Crystal	Symmetry	System	Theory	Standard deviation σ_BEEF of the binding energy of adsorbed CO [eV]
Zr4BN2	P4122	(110) surface, slab: large	the study of adsorption in BEEF-vdW (on RPBE's structures)	0.40